Crystal  Space group  Case  Method  Result
GeSe  -  Al on the Ge site in a sheet, dopant: Al, 3.7%  DFT-PBEsol  cell spin magnetic moment 1 Bohr magnetons; maximum local spin moment 0.225 Bohr magnetons
CsPdH$_{3}$  P6$_{3}$/mmc  -  DFT (r2SCAN)  volume per atom 18.2 Å^3/atom